Simulation summary

FeTi$_{5}$ (P4/mmm, no. 123) | PBEsol+DMFT | electronic specific heat coefficient 20.970 mJ/(mol K²)